Simulation summary

crystal & space group & theory & remark & result \\
\hline
Sc$_{3}$MnIn$_{2}$ & No. 123 & PBEsol+SOC & doubtful: the run may have ended in a false, metastable or unconverged electronic or spin state & net moment per formula unit 0.44 μB \\
Ti$_{5}$In$_{3}$ & No. 123 & r2SCAN & - & total spin moment per formula unit 0.00 μB \\
W$_{2}$Sb$_{3}$O$_{9}$(BO$_{3}$) & No. 1 & r2SCAN & - & net magnetic moment 0.00 μB per formula unit \\
K$_{2}$MgCrF$_{6}$ & No. 65 & r2SCAN+U & - & net moment 0.00 μB/formula unit \\
Sr2(O2)F2 & C2/m & r2SCAN & - & total magnetic moment per formula unit 0.00 μB \\
CeZrNi$_{2}$ & No. 59 & r2SCAN & the magnetic order is undecided & magnetic moment per formula unit 0.7 μB \\
BaCa2Y6O12 & P-6 & PBE0 & - & net magnetic moment 0.00 μB/formula unit \\
ZnInGa2AsS4 & P1 & r2SCAN+rVV10 & - & net moment 0.00 μB/formula unit \\